Q: What does optB86b-vdW give for RuRh [P4/mmm] (remark: doubtful)?
A: The alloy formation energy referenced to the Fm-3m phases of rhodium and ruthenium is -4.789 meV atom⁻¹.